Simulation summary

Sc4HO3 (Pm-3m); r²SCAN; magnetic moment 1.13 μB/formula unit
Cu4SbTe3 (Pmm2); r²SCAN; magnetic moment 0.00 μB/formula unit